{"compound": "(11-20)-oriented rhombohedral lanthanum aluminum oxide surface", "space_group": "R-3c", "system": "2 O termination above O, from the bulk band edges", "method": "HSE06 hybrid DFT", "E_vac − E_VBM [eV]": 7.48}
{"compound": "In2S3Si", "space_group": "P-1", "system": "n-type carriers", "method": "HSE06 + spin-orbit coupling", "thermopower S with 1e+18 carriers/cm³ at 900 K [uV/K]": -599, "thermopower S with 1e+19 carriers/cm³ at 900 K [uV/K]": -448, "thermopower S with 1e+20 carriers/cm³ at 900 K [uV/K]": -255, "thermopower S with 1e+21 carriers/cm³ at 900 K [uV/K]": -96}